Simulation summary

Task: estimate the DFT (r2SCAN) result for interstitial H in amorphous LaAlO$_{3}$ (mean over sites, Fermi level at the valence band's top, against H2 molecules) (remark: the same calculation in HSE06 failed its lab check; a learned potential made the glass).
Answer: formation energy (charge +1) -2.36 eV, formation energy (charge 0) 1.55 eV and formation energy (charge -1) 3.12 eV